Tl2WO6 (P321)
functional: r2SCAN+rVV10
remark: no self-trapped carrier was found
stabilization energy due to electron self-trapping: 0.00 eV